[r2SCAN meta-GGA] Y3CoAl3 [No. 12]: magnetic moment = 0.00 μB/formula unit